| Crystal | Symmetry | Functional | Remark | Result |
|---|---|---|---|---|
| Na2HgSiS3Se | Cm | PBEsol+D3 | - | unit cell volume (Z = 2) 355.5 Å³ |
| NaAcH2F6 | C2/c | r2SCAN | - | unit cell volume 498.0 Å³; number of atoms in the cell 40; volume per atom 12.45 Å³ |
| FeAlGe | P4/nmm | SevenNet-0 (machine-learned potential) | - | unit cell volume 87.25 Å³; number of atoms in the cell 6; volume per atom 14.54 Å³ |
| In | I4/mmm | PET-MAD-S 1.6 (machine-learned potential) | doubtful: it relaxed to a cell whose proportions differ from the given one's by over 8% | unit cell volume (2 atoms) 52.76 Å³ |